r²SCAN gives W4Mo3Cr (P4/mmm) a reflection dip wavelength λ_dip of 620 nm and a minimum reflectance of the dip of 54 %.
r²SCAN gives La3Pd4P4 (Immm) a shear modulus of 57.8 GPa, a Young modulus of 149 GPa, a Poisson's ratio of 0.29, a density of 7.45 g/cm3, an inverse volume compressibility of 115 GPa and a universal anisotropy index (5G_V/GR + KV/KR − 6) of 0.11.
r²SCAN predicts that tetragonal KInS₂ (I4̄m2, #119) has a formation energy per atom of -1.1 eV per atom.
r²SCAN gives HoMoO4Cl (C2/m) (at 300 K) a lattice thermal conductivity along the a axis of 1.8 W/mK, a κ_lat (b axis) of 1.8 W/mK and a κL along c of 2.1 W/mK.
r²SCAN predicts that tetragonal In₁₆O₁₇ (I4̄m2, #119) has a density of 6.07 g/cm3, an energy relative to competing phases of 54 meV per atom and an energy of cohesion of 4.17 eV per atom.
r²SCAN+rVV10 predicts that P1̄ Te₃SeO₈(001) covered by P6₄22 TaSi₂(101̄0) (remark: this method failed a lab check: work of separation) has a work of separation W_sep of 2.40 J/m2.
r²SCAN gives tetragonal Sc₅CoPt₄ (P4/mmm, #123) a Sc 3d projected DOS at the Fermi level (states/eV per Sc atom) of 0.46, a Co 3d projected DOS at the Fermi level (states/eV per Co atom) of 0.23 and a Pt 5d projected DOS at the Fermi level (states/eV per Pt atom) of 0.26.
r²SCAN gives tetragonal PtAuZn₂ (P4/mmm, #123) a single-crystal elastic constant C11 of 198 GPa, a single-crystal elastic constant C12 of 142 GPa, a single-crystal elastic constant C13 of 146 GPa, a single-crystal elastic constant C33 of 171 GPa, a single-crystal elastic constant C44 of 49.8 GPa and a single-crystal elastic constant C66 of 44.3 GPa.
HSE gives Sc on Zr's site next to Ti on Zr's site in monoclinic ZrO2 (P21/c) (remark: the host may rearrange around Sc_Zr–Ti_Zr(+2); shallow levels aren't counted) a most positive stable net charge of 2 e.
r²SCAN+U+rVV10 predicts that triclinic KCu₂HfBr₈ (P1̄, #2) has a magnitude of ms(Cu) with SOC of 0.26 Bohr magnetons.
GGA-PBEsol gives orthorhombic Ba₂AgAuIn (Pmmn, #59) an average DOS within approximately ±0.4 eV of the Fermi level of 0.606 states/eV per atom and an E − E(Pmmm ordering) of -4.236 meV per atom.
SevenNet-0 (machine-learned potential) predicts that Hf2NSe (P63/mmc) has a wavenumber of the lowest-lying optical phonon at the Brillouin zone centre (negative if imaginary) of 42.47 cm⁻¹.